According to r²SCAN+rVV10, As1 Ni1 Te1 in P213 has a centre of the filled Ni d states of -2.56 eV.